We ran r²SCAN on Sc6 Se5 in C2/m and found that its interband imaginary permittivity ε″ at 3 eV is 3.3 and its interband imaginary permittivity ε″ at 5 eV is 6.8.
When Al1 In5 Rh6 in Cmmm is calculated with r²SCAN, the interband imaginary permittivity ε″ at 3 eV is 12 and the interband imaginary permittivity ε″ at 5 eV is 7.9.
When Ge4 Ir3 La2 Zn1 in P-4m2 is calculated with r²SCAN, the interband imaginary permittivity ε″ at 3 eV is 9.9 and the interband imaginary permittivity ε″ at 5 eV is 9.5.
We ran r²SCAN on Cu4 P2 Sc1 in R-3m and found that its interband imaginary permittivity ε″ at 0.5 eV is 0.69, its interband imaginary permittivity ε″ at 0.75 eV is 2.3, its interband imaginary permittivity ε″ at 1 eV is 10, its interband imaginary permittivity ε″ at 1.25 eV is 26, its interband imaginary permittivity ε″ at 1.5 eV is 27 and its interband imaginary permittivity ε″ at 2 eV is 20.
When P1 Pd2 Pt4 Y2 in I4/mmm is calculated with r²SCAN, the interband imaginary permittivity ε″ at 0.5 eV is 87, the interband imaginary permittivity ε″ at 0.75 eV is 46, the interband imaginary permittivity ε″ at 1 eV is 27, the interband imaginary permittivity ε″ at 1.25 eV is 16, the interband imaginary permittivity ε″ at 1.5 eV is 15 and the interband imaginary permittivity ε″ at 2 eV is 15.
When Ag4 Al3 Zn1 in I4/mmm is calculated with r²SCAN, the interband imaginary permittivity ε″ at 3 eV is 8.4 and the interband imaginary permittivity ε″ at 5 eV is 3.1.
When CaPt2Al in P63/mmc is calculated with r²SCAN, the interband imaginary permittivity ε″ at 0.5 eV is 77, the interband imaginary permittivity ε″ at 0.75 eV is 51, the interband imaginary permittivity ε″ at 1 eV is 29, the interband imaginary permittivity ε″ at 1.25 eV is 17, the interband imaginary permittivity ε″ at 1.5 eV is 9.6 and the interband imaginary permittivity ε″ at 2 eV is 7.6.
When CuGeSiP3 in Cm is calculated with r²SCAN, the interband imaginary permittivity ε″ at 3 eV is 18 and the interband imaginary permittivity ε″ at 5 eV is 15.
When Ag1 In1 Ni4 in F-43m is calculated with r²SCAN, the interband imaginary permittivity ε″ at 3 eV is 7.6 and the interband imaginary permittivity ε″ at 5 eV is 4.6.
We ran r²SCAN on Rh1 Zn1 Zr2 in P4/mmm and found that its interband imaginary permittivity ε″ at 3 eV is 12 and its interband imaginary permittivity ε″ at 5 eV is 9.6.
When Ag4 Sr1 Zn2 in I4/mmm is calculated with r²SCAN, the interband imaginary permittivity ε″ at 0.5 eV is 72, the interband imaginary permittivity ε″ at 0.75 eV is 52, the interband imaginary permittivity ε″ at 1 eV is 38, the interband imaginary permittivity ε″ at 1.25 eV is 27, the interband imaginary permittivity ε″ at 1.5 eV is 28 and the interband imaginary permittivity ε″ at 2 eV is 13.
We ran r²SCAN on Y1 Zr1 in Cmcm and found that its interband imaginary permittivity ε″ at 3 eV is 14 and its interband imaginary permittivity ε″ at 5 eV is 3.9.